Calculated properties

Calculations on Gd<sub>Bi</sub> in Bi<sub>2</sub>Mg<sub>4</sub>O<sub>9</sub> (P-3c1, trigonal) with r2SCAN with HSE06 band edges (remark: further charges may be stable; 4f levels left out) yield a charge-state transition level (1-/2-) referenced to the VBM of 2.07 eV and a charge-state transition level (1-/2-) under the CBM of 0.78 eV.

With HSE, we obtain for V<sub>Zn</sub> in a-InGaZnO<sub>4</sub> (avg. over sites) (remark: this method failed its lab check; a learned potential made the glass) a charge-state transition level (0/1-) referenced to the VBM of 1.86 eV, a charge-state transition level (0/1-) under the CBM of 0.83 eV, a charge-state transition level (1-/2-) referenced to the VBM of 1.29 eV, a charge-state transition level (1-/2-) under the CBM of 1.40 eV, a charge-state transition level (0/2-) referenced to the VBM of 1.58 eV and a charge-state transition level (0/2-) under the CBM of 1.11 eV.

Calculations on Cr<sub>Ta</sub> in a-Ta<sub>2</sub>O<sub>5</sub> (avg. over sites) with HSE (remark: this method failed its lab check; a learned potential made the glass) yield a charge-state transition level (2-/3-) referenced to the VBM of 3.95 eV, a charge-state transition level (2-/3-) under the CBM of 0.94 eV, a charge-state transition level (0/2-) referenced to the VBM of 2.10 eV and a charge-state transition level (0/2-) under the CBM of 2.78 eV.

Calculations on N<sub>S</sub> in ordered Mg<sub>0.25</sub>Cd<sub>0.75</sub>S (P-43m, cubic) with r2SCAN+rVV10 with HSE06 band edges yield a charge-state transition level (0/1-) referenced to the VBM of 0.82 eV and a charge-state transition level (0/1-) under the CBM of 1.88 eV.

With DD-RSH-CAM, we obtain for H<sub>i</sub> in MgZrN<sub>2</sub> (R-3m, rhombohedral) a charge-state transition level (1+/0) referenced to the VBM of 2.23 eV and a charge-state transition level (1+/0) under the CBM of 0.00 eV.

With r2SCAN with HSE06 band edges, we obtain for interstitial As in HoAsO4 (I41/amd) (remark: 4f levels left out) a charge-state transition level (5+/3+) referenced to the VBM of 0.98 eV, a charge-state transition level (5+/3+) under the CBM of 5.09 eV, a charge-state transition level (3+/1+) referenced to the VBM of 2.27 eV, a charge-state transition level (3+/1+) under the CBM of 3.80 eV, a charge-state transition level (1+/0) referenced to the VBM of 4.14 eV and a charge-state transition level (1+/0) under the CBM of 1.93 eV.

With DD-RSH-CAM, we obtain for N<sub>O</sub> in LaPdSbO<sub>6</sub> (P312, trigonal) a charge-state transition level (1+/0) referenced to the VBM of 0.49 eV, a charge-state transition level (1+/0) under the CBM of 4.39 eV, a charge-state transition level (0/1-) referenced to the VBM of 3.69 eV and a charge-state transition level (0/1-) under the CBM of 1.19 eV.

With HSE, we obtain for a nearest-neighbor V<sub>Zn</sub>–H<sub>i</sub> pair in cubic ZnS (remark: the host may rearrange around v_Zn–H_i(+1)) a charge-state transition level (1+/1-) referenced to the VBM of 0.53 eV and a charge-state transition level (1+/1-) under the CBM of 2.84 eV.

With HSE, we obtain for Ga<sub>i</sub> in Sc<sub>3</sub>GaO<sub>6</sub> (R-3, rhombohedral) a charge-state transition level (3+/1+) referenced to the VBM of 3.90 eV and a charge-state transition level (3+/1+) under the CBM of 2.36 eV.

Calculations on O<sub>Te</sub> in ZnTe with HSE yield a charge-state transition level (0/1-) referenced to the VBM of 1.92 eV and a charge-state transition level (0/1-) under the CBM of 0.40 eV.

With r2SCAN+rVV10 with HSE06 band edges, we obtain for I on Te's site in Bi2Te3 (C2/m) (site 4i at 0.43 0 0.14) a charge-state transition level (1+/0) referenced to the VBM of 0.54 eV and a charge-state transition level (1+/0) under the CBM of 0.00 eV.

Calculations on a nearest-neighbor Zn<sub>Ga</sub>–Li<sub>i</sub> pair in monoclinic Ga<sub>2</sub>O<sub>3</sub> with PBE0 yield a charge-state transition level (2+/1+) referenced to the VBM of 0.77 eV and a charge-state transition level (1+/0) referenced to the VBM of 0.89 eV.

With r2SCAN+rVV10 with HSE06 band edges, we obtain for In<sub>Cd</sub> in wurtzite CdS (P6<sub>3</sub>mc, hexagonal) (remark: further charges may be stable) a charge-state transition level (1+/0) referenced to the VBM of 2.20 eV and a charge-state transition level (1+/0) under the CBM of 0.03 eV. Experiment gives CdS (P63mc) a defect level below the conduction band of 33.8 meV (for In, donor) and a defect level below the conduction band of 0.03 eV (for In, donor, Cd site).

With DD-RSH-CAM, we obtain for S<sub>As</sub> in BaGe<sub>2</sub>As<sub>2</sub> (P4<sub>2</sub>mc, tetragonal) a charge-state transition level (1+/0) referenced to the VBM of 0.63 eV and a charge-state transition level (1+/0) under the CBM of 0.01 eV.

With HSE, we obtain for Zr<sub>i</sub> in Sr<sub>2</sub>ZrO<sub>4</sub> (Pbam, orthorhombic) (remark: further charges may be stable) a charge-state transition level (1+/0) referenced to the VBM of 4.28 eV and a charge-state transition level (1+/0) under the CBM of 0.83 eV.

Calculations on V<sub>Ti</sub> in Ba<sub>3</sub>TiS<sub>5</sub> (I4/mcm, tetragonal) with r2SCAN+rVV10 with HSE06 band edges (remark: further charges may be stable) yield a charge-state transition level (2+/0) referenced to the VBM of 0.74 eV, a charge-state transition level (2+/0) under the CBM of 1.47 eV, a charge-state transition level (0/2-) referenced to the VBM of 1.24 eV, a charge-state transition level (0/2-) under the CBM of 0.97 eV, a charge-state transition level (2-/4-) referenced to the VBM of 1.66 eV and a charge-state transition level (2-/4-) under the CBM of 0.54 eV.